Computed values

## Ba$_4$TiSn$_3$Si$_{12}$O$_{36}$ in P312, trigonal
DFT-r2SCAN results
electronic contribution to the dielectric constant from r2SCAN: 2.84

## inverse spinel magnesium aluminium oxide in P4$_1$22, tetragonal
DFT-r2SCAN results
electronic contribution to the dielectric constant from r2SCAN: 2.96
experiment: MgAl2O4 (Fd-3m): electronic permittivity 2.96 (square of refractive index)

## CaCr2O7 in P21
DFT-r2SCAN results
electronic contribution to the dielectric constant from r2SCAN: 2.69

## MgSc2HfTe6 in P-31m
DFT-r2SCAN results
electronic contribution to the dielectric constant from r2SCAN: 10.91